First-principles data

* Au3 La2 Rh1 Zn4 (space group P-4m2, #115): DFT-r2SCAN plasma energy 4.13 eV, rms band velocity at the Fermi level 4.97 ×10⁵ m/s, ρ0 × λ 15.6 ×10⁻¹⁶ Ω m², ωp,min 3.74 eV, largest principal plasma frequency 4.32 eV, ρλ product along the best axis 13.8 ×10⁻¹⁶ Ω m²
* Mn1 Ru1 Sc1 (space group Imma, #74): DFT-r2SCAN plasma energy 3.67 eV, rms band velocity at the Fermi level 3.40 ×10⁵ m/s, ρ0 × λ 13.7 ×10⁻¹⁶ Ω m², ωp,min 2.96 eV, largest principal plasma frequency 4.41 eV, ρλ product along the best axis 9.57 ×10⁻¹⁶ Ω m²
* Ti3V3Sb2 (space group R32): DFT-r2SCAN plasma energy 1.76 eV, rms band velocity at the Fermi level 1.36 ×10⁵ m/s, ρ0 × λ 24.2 ×10⁻¹⁶ Ω m², ωp,min 1.72 eV, largest principal plasma frequency 1.84 eV, ρλ product along the best axis 22.1 ×10⁻¹⁶ Ω m²
* Mn1 Ti1 V4 (space group C2/m, #12): DFT-r2SCAN plasma energy 3.14 eV, rms band velocity at the Fermi level 2.29 ×10⁵ m/s, ρ0 × λ 12.9 ×10⁻¹⁶ Ω m², ωp,min 2.80 eV, largest principal plasma frequency 3.51 eV, ρλ product along the best axis 11.2 ×10⁻¹⁶ Ω m²
* Ga3 La6 Zn1 (space group P21/m, #11): DFT-r2SCAN plasma energy 1.52 eV, rms band velocity at the Fermi level 1.79 ×10⁵ m/s, ρ0 × λ 41.4 ×10⁻¹⁶ Ω m², ωp,min 1.43 eV, largest principal plasma frequency 1.60 eV, ρλ product along the best axis 38.2 ×10⁻¹⁶ Ω m²
* Ga2 La2 Te1 (space group R-3m, #166): r2SCAN+rVV10 plasma energy 2.14 eV, rms band velocity at the Fermi level 4.30 ×10⁵ m/s, ρ0 × λ 49.8 ×10⁻¹⁶ Ω m², ωp,min 2.05 eV, largest principal plasma frequency 2.33 eV, ρλ product along the best axis 42.7 ×10⁻¹⁶ Ω m²
* Cu1 Li1 O4 Pt1 (space group Imma, #74): r2SCAN+U plasma energy 1.78 eV, rms band velocity at the Fermi level 1.79 ×10⁵ m/s, ρ0 × λ 30.3 ×10⁻¹⁶ Ω m², ωp,min 1.11 eV, largest principal plasma frequency 2.41 eV, ρλ product along the best axis 16.7 ×10⁻¹⁶ Ω m²
* Ta2Co12P7 (space group P-6): DFT-r2SCAN plasma energy 1.05 eV, rms band velocity at the Fermi level 1.10 ×10⁵ m/s, ρ0 × λ 59.1 ×10⁻¹⁶ Ω m², ωp,min 1.02 eV, largest principal plasma frequency 1.11 eV, ρλ product along the best axis 45.3 ×10⁻¹⁶ Ω m²
* Ca1 Mg1 P1 (space group I4/mmm, #139): DFT-r2SCAN plasma energy 0.77 eV, rms band velocity at the Fermi level 2.30 ×10⁵ m/s, ρ0 × λ 200 ×10⁻¹⁶ Ω m²
* Ge2 Ir1 Ni1 Y1 (space group I-4m2, #119): DFT-r2SCAN plasma energy 3.76 eV, rms band velocity at the Fermi level 5.61 ×10⁵ m/s, ρ0 × λ 20.8 ×10⁻¹⁶ Ω m², ωp,min 3.20 eV, largest principal plasma frequency 4.67 eV, ρλ product along the best axis 14.4 ×10⁻¹⁶ Ω m²
* Mg2 Rh3 Sb1 (space group Cmmm, #65): DFT-r2SCAN plasma energy 3.97 eV, rms band velocity at the Fermi level 4.82 ×10⁵ m/s, ρ0 × λ 18.2 ×10⁻¹⁶ Ω m², ωp,min 3.05 eV, largest principal plasma frequency 4.40 eV, ρλ product along the best axis 13.8 ×10⁻¹⁶ Ω m²
* Au2 Ga1 Mg7 (space group P3m1, #156): DFT-r2SCAN plasma energy 5.49 eV, rms band velocity at the Fermi level 7.98 ×10⁵ m/s, ρ0 × λ 14.0 ×10⁻¹⁶ Ω m², ωp,min 4.79 eV, largest principal plasma frequency 5.81 eV, ρλ product along the best axis 12.8 ×10⁻¹⁶ Ω m²
* Cu13 P2 (space group P-1, #2): DFT-r2SCAN plasma energy 3.69 eV, rms band velocity at the Fermi level 5.25 ×10⁵ m/s, ρ0 × λ 20.7 ×10⁻¹⁶ Ω m², ωp,min 3.15 eV, largest principal plasma frequency 4.32 eV, ρλ product along the best axis 15.7 ×10⁻¹⁶ Ω m²
* La4 Ni2 Zn3 (space group P2/m, #10): DFT-r2SCAN plasma energy 3.28 eV, rms band velocity at the Fermi level 3.68 ×10⁵ m/s, ρ0 × λ 17.7 ×10⁻¹⁶ Ω m², ωp,min 2.62 eV, largest principal plasma frequency 3.95 eV, ρλ product along the best axis 12.5 ×10⁻¹⁶ Ω m²
* Fe1 Hf1 Ru1 Sc1 (space group P4mm, #99): DFT-r2SCAN plasma energy 3.29 eV, rms band velocity at the Fermi level 2.96 ×10⁵ m/s, ρ0 × λ 14.9 ×10⁻¹⁶ Ω m², ωp,min 1.23 eV, largest principal plasma frequency 3.93 eV, ρλ product along the best axis 10.5 ×10⁻¹⁶ Ω m²
* Al1 Rh1 Y1 (space group Pnma, #62): DFT-r2SCAN plasma energy 2.85 eV, rms band velocity at the Fermi level 3.60 ×10⁵ m/s, ρ0 × λ 23.2 ×10⁻¹⁶ Ω m², ωp,min 1.89 eV, largest principal plasma frequency 3.69 eV, ρλ product along the best axis 13.7 ×10⁻¹⁶ Ω m²
* Ga2 Li3 (space group R-3m, #166): DFT-r2SCAN plasma energy 5.72 eV, rms band velocity at the Fermi level 10.3 ×10⁵ m/s, ρ0 × λ 15.6 ×10⁻¹⁶ Ω m², ωp,min 5.27 eV, largest principal plasma frequency 5.93 eV, ρλ product along the best axis 14.5 ×10⁻¹⁶ Ω m²
* Mg5 Ni2 Sc4 (space group P2/m, #10): DFT-r2SCAN plasma energy 3.33 eV, rms band velocity at the Fermi level 3.57 ×10⁵ m/s, ρ0 × λ 17.5 ×10⁻¹⁶ Ω m², ωp,min 2.99 eV, largest principal plasma frequency 3.69 eV, ρλ product along the best axis 14.7 ×10⁻¹⁶ Ω m²
* La5In2 (space group C2/c): DFT-r2SCAN plasma energy 1.71 eV, rms band velocity at the Fermi level 1.90 ×10⁵ m/s, ρ0 × λ 34.0 ×10⁻¹⁶ Ω m², ωp,min 1.59 eV, largest principal plasma frequency 1.90 eV, ρλ product along the best axis 28.5 ×10⁻¹⁶ Ω m²
* La2Pt3CuP4 (space group P-4m2): DFT-r2SCAN plasma energy 3.38 eV, rms band velocity at the Fermi level 5.47 ×10⁵ m/s, ρ0 × λ 25.4 ×10⁻¹⁶ Ω m², ωp,min 2.18 eV, largest principal plasma frequency 3.84 eV, ρλ product along the best axis 20.0 ×10⁻¹⁶ Ω m²
* As2 Bi1 La6 Sb3 (space group C2/m, #12): r2SCAN+rVV10 plasma energy 0.94 eV, rms band velocity at the Fermi level 3.95 ×10⁵ m/s, ρ0 × λ 230 ×10⁻¹⁶ Ω m²
* Ag1 In2 Mg5 Pt2 (space group P4/mbm, #127): DFT-r2SCAN plasma energy 5.09 eV, rms band velocity at the Fermi level 7.40 ×10⁵ m/s, ρ0 × λ 15.2 ×10⁻¹⁶ Ω m², ωp,min 4.33 eV, largest principal plasma frequency 6.34 eV, ρλ product along the best axis 11.0 ×10⁻¹⁶ Ω m²
* Ni3 Sc3 Zn1 (space group Cmcm, #63): DFT-r2SCAN plasma energy 3.40 eV, rms band velocity at the Fermi level 3.55 ×10⁵ m/s, ρ0 × λ 16.4 ×10⁻¹⁶ Ω m², ωp,min 2.20 eV, largest principal plasma frequency 4.93 eV, ρλ product along the best axis 8.58 ×10⁻¹⁶ Ω m²
* TiVN (space group P21/c): DFT-r2SCAN plasma energy 2.43 eV, rms band velocity at the Fermi level 2.35 ×10⁵ m/s, ρ0 × λ 21.1 ×10⁻¹⁶ Ω m², ωp,min 2.20 eV, largest principal plasma frequency 2.64 eV, ρλ product along the best axis 18.5 ×10⁻¹⁶ Ω m²
* Ca8Mg2Sn (space group Immm): DFT-r2SCAN plasma energy 2.38 eV, rms band velocity at the Fermi level 3.44 ×10⁵ m/s, ρ0 × λ 31.9 ×10⁻¹⁶ Ω m², ωp,min 2.00 eV, largest principal plasma frequency 2.74 eV, ρλ product along the best axis 23.9 ×10⁻¹⁶ Ω m²
* Co1 S6 V2 (space group C2/m, #12): r2SCAN+rVV10 plasma energy 1.92 eV, rms band velocity at the Fermi level 4.35 ×10⁵ m/s, ρ0 × λ 61.9 ×10⁻¹⁶ Ω m², ωp,min 0.19 eV, largest principal plasma frequency 3.28 eV, ρλ product along the best axis 21.6 ×10⁻¹⁶ Ω m²
* Cu3 Mn3 Te8 (space group R-3m, #166): DFT-r2SCAN plasma energy 3.38 eV, rms band velocity at the Fermi level 4.33 ×10⁵ m/s, ρ0 × λ 20.2 ×10⁻¹⁶ Ω m², ωp,min 3.37 eV, largest principal plasma frequency 3.39 eV, ρλ product along the best axis 20.1 ×10⁻¹⁶ Ω m²
* Ru4Al3Si (space group P4/mmm): DFT-r2SCAN plasma energy 6.74 eV, rms band velocity at the Fermi level 5.95 ×10⁵ m/s, ρ0 × λ 7.51 ×10⁻¹⁶ Ω m², ωp,min 5.42 eV, largest principal plasma frequency 7.31 eV, ρλ product along the best axis 6.65 ×10⁻¹⁶ Ω m²
* Li2Ca3Al (space group P-3m1): DFT-r2SCAN plasma energy 2.58 eV, rms band velocity at the Fermi level 3.37 ×10⁵ m/s, ρ0 × λ 27.1 ×10⁻¹⁶ Ω m², ωp,min 2.52 eV, largest principal plasma frequency 2.69 eV, ρλ product along the best axis 25.1 ×10⁻¹⁶ Ω m²
* Mg4 Ni3 Sn8 (space group P-4m2, #115): DFT-r2SCAN plasma energy 4.82 eV, rms band velocity at the Fermi level 6.32 ×10⁵ m/s, ρ0 × λ 14.0 ×10⁻¹⁶ Ω m², ωp,min 3.52 eV, largest principal plasma frequency 5.35 eV, ρλ product along the best axis 11.3 ×10⁻¹⁶ Ω m²
* Au1 Rh4 Sc5 (space group P4/mmm, #123): DFT-r2SCAN plasma energy 4.36 eV, rms band velocity at the Fermi level 5.89 ×10⁵ m/s, ρ0 × λ 16.9 ×10⁻¹⁶ Ω m², ωp,min 3.92 eV, largest principal plasma frequency 5.11 eV, ρλ product along the best axis 13.2 ×10⁻¹⁶ Ω m²
* Al2 Ga2 Mg1 (space group I4/mmm, #139): DFT-r2SCAN plasma energy 6.39 eV, rms band velocity at the Fermi level 10.1 ×10⁵ m/s, ρ0 × λ 12.9 ×10⁻¹⁶ Ω m², ωp,min 4.84 eV, largest principal plasma frequency 7.04 eV, ρλ product along the best axis 10.8 ×10⁻¹⁶ Ω m²